Crystal & Symmetry & Case & Functional & Remark & Result \\
\hline
silver indium oxide AgIn$_5$O$_8$ & F$\bar{4}$3m, no. 216 & at T = 600 K & DFT (r2SCAN) & - & cubic forces at classical thermal displacements percent of harmonic 27; four phonon percent of heat carrying phonons scattering 16; tunnelling percent of conductivity 34 \\
BiO(NO3) & Aem2 & - & r2SCAN+rVV10 & - & theoretical least direct gap with spin-orbit coupling 3.11 eV \\
Au-Ga-Sn compound Au$_3$GaSn$_2$ & I4/mmm, no. 139 & - & DFT (r2SCAN) & - & energy of formation -0.07 eV per atom \\
zinc-blende BAs & - & B-vacancy-assisted migration of B-site Ge, -2 charge state & DFT (r2SCAN) & - & migration barrier (in all three dimensions) 3.82 eV; top of the highest hop in which the guest moves 1.89 eV \\
sodium lithium cadmium chloride NaLiCd$_2$Cl$_6$ & R3, no. 146 & - & hybrid DFT (HSE06) & - & theoretical least direct gap 4.49 eV; theoretical band gap with spin-orbit coupling 4.47 eV \\
CaF2 & - & In migration by the vacancy mechanism, fluorite-type, on Ca's site, paired with a vacancy of Ca, charge -1 & RPA+ on r2SCAN's orbitals & this method missed its lab check & migration barrier (in all three dimensions) 2.48 eV \\
Bi$_4$Ge$_3$O$_{12}$ & I$\bar{4}$3d, no. 220 & Sb substituting for Ge (SbGe) & r2SCAN with HSE06 band edges & - & emission width at 300 K (electron capture at charge 0) 0.76 eV \\
CaAg2Al2 & I4/mmm & - & DFT (r2SCAN) & - & states at the Fermi level 0.47 per eV per atom \\